First-principles data

Q: What does HSE06 give for tetragonal LiYbNb<sub>2</sub>O<sub>6</sub>F (I-4m2, #119)?
A: The calculated band gap is 0.17 eV.

Q: What does r2SCAN0 give for Na2SiO3 (Cmc21)?
A: The calculated band gap is 6.91 eV.